Formula; Space group; Theory; Cell volume (60 atoms) [Å³]
MgGe2B12; Pnma; r²SCAN+rVV10; 576.0